Computed values

* BaCuC [C2/m]: DFT-r2SCAN theoretical density 4.98 g/cm3, cohesive energy 4.50 eV per atom, Fermi-level density of states 0.54 per eV per atom
* Sc3Si5 [P-62m]: DFT-r2SCAN theoretical density 3.42 g/cm3, energy above the convex hull of competing phases 26 meV/atom, cohesive energy 5.05 eV per atom, Fermi-level density of states 0.40 per eV per atom
* SrCuAl2 [Cmcm]: DFT-r2SCAN theoretical density 3.93 g/cm3, cohesive energy 3.55 eV per atom, Fermi-level density of states 0.40 per eV per atom
* FeReO5 [C2/c]: r2SCAN+U theoretical density 4.85 g/cm3
* B2 LaMg [Pm-3m]: DFT-r2SCAN theoretical density 4.30 g/cm3, energy above the convex hull of competing phases -8 meV/atom, cohesive energy 2.95 eV per atom
* Hf5Al3B [P63/mcm]: DFT-r2SCAN theoretical density 9.99 g/cm3, energy above the convex hull of competing phases 57 meV/atom, cohesive energy 5.89 eV per atom, Fermi-level density of states 0.63 per eV per atom
* TiNbMo [P4/nmm]: DFT-r2SCAN theoretical density 7.79 g/cm3, energy above the convex hull of competing phases -11 meV/atom, cohesive energy 5.66 eV per atom, Fermi-level density of states 0.94 per eV per atom
* CsK2OI [P4/mmm]: r2SCAN+rVV10 theoretical density 3.58 g/cm3, energy above the convex hull of competing phases 55 meV/atom, cohesive energy 2.79 eV per atom
* AuAlTe2 [I-42d]: r2SCAN+D4 theoretical density 6.71 g/cm3, energy above the convex hull of competing phases 40 meV/atom
* La5Mg4Al [R-3m]: DFT-r2SCAN theoretical density 4.45 g/cm3, energy above the convex hull of competing phases 14 meV/atom, cohesive energy 3.19 eV per atom, Fermi-level density of states 0.92 per eV per atom
* BaCaHg4P4 [I-4m2]: DFT-r2SCAN theoretical density 6.50 g/cm3, energy above the convex hull of competing phases 83 meV/atom, cohesive energy 2.46 eV per atom
* zinc-blende CdS [F-43m], +3% biaxial strain in the (001) plane: DFT-PBEsol theoretical density 4.779 g/cm3, mean nearest-neighbour distance 2.539 Å, minimum distance from Cd to its nearest neighbors 2.539 Å, distance from cadmium to the furthest atom in its first coordination sphere 2.539 Å, ε⊥ (normal to the (001) plane) -4.621 % [experiment: unstrained CdS (zincblende, F-43m): density 4.87 g/cm³ (300 K)]
* CaEuRu4P4 [P4/mmm]: DFT-r2SCAN theoretical density 7.14 g/cm3, energy above the convex hull of competing phases -1 meV/atom, cohesive energy 5.35 eV per atom, Fermi-level density of states 0.33 per eV per atom
* Cs3LuI6 [C2]: r2SCAN+rVV10 theoretical density 3.93 g/cm3, energy above the convex hull of competing phases 102 meV/atom, cohesive energy 3.20 eV per atom [experiment: Cs3LuI6 (phase not stated): density 4.8 g/cm³ (Ce-doped)]
* SnP3 [R-3m]: DFT-r2SCAN theoretical density 4.13 g/cm3, energy above the convex hull of competing phases 4 meV/atom, cohesive energy 3.38 eV per atom, Fermi-level density of states 0.21 per eV per atom [experiment: density 4.1 g/cm³ (273 K)]
* GdCoSi3 [I4mm]: DFT-PBE theoretical density 6.29 g/cm3, energy above the convex hull of competing phases -46 meV/atom, cohesive energy 5.16 eV per atom, Fermi-level density of states 0.36 per eV per atom
* K2NbI4F2 [I4/mmm]: DFT-r2SCAN theoretical density 3.80 g/cm3, energy above the convex hull of competing phases 8 meV/atom, cohesive energy 3.49 eV per atom
* Cu2CrO5 [I4_1/a]: r2SCAN+U theoretical density 4.72 g/cm3
* Ag17Te2 [P-3], no spin: r2SCAN+rVV10 theoretical density 9.36 g/cm3, cohesive energy 3.09 eV per atom, Fermi-level density of states 0.228 per eV per atom
* LaAsTe [Pnma]: DFT-PBE theoretical density 6.55 g/cm3, energy above the convex hull of competing phases -57 meV/atom, cohesive energy 4.51 eV per atom
* V2WCl7 [C2/m]: r2SCAN+U+rVV10 theoretical density 3.94 g/cm3
* ScNiSi2 [Immm]: DFT-r2SCAN theoretical density 4.51 g/cm3, energy above the convex hull of competing phases 24 meV/atom, cohesive energy 5.25 eV per atom, Fermi-level density of states 0.36 per eV per atom
* TiPdSi [Pnma]: DFT-r2SCAN theoretical density 6.87 g/cm3, cohesive energy 5.35 eV per atom, Fermi-level density of states 0.13 per eV per atom
* Sn2(BF4)F3 [P31m]: rev-vdW-DF2 theoretical density 4.06 g/cm3